First-principles data

| compound | space group | system | method | PBEsol-BTE ⟨κ_lat⟩ at 300 K [W/m-K] | phonon thermal conductivity κph in the direction where it is lowest, from the Boltzmann equation with the PBEsol functional at 300 K [W/m-K] | PBEsol-BTE phonon thermal conductivity anisotropy factor (maximum/minimum) at T = 300 K | mean relative phonon linewidth at 300 K (BTE, PBEsol) [%] | ratio of off-diagonal to total phonon thermal conductivity at 300 K in a PBEsol BTE calculation [%] |
|---|---|---|---|---|---|---|---|---|
| Cd3Te2Se | Cc | temperature: 300 | Boltzmann equation in PBEsol | 4.06 | 3.81 | 1.12 | 3.26 | 3.61 |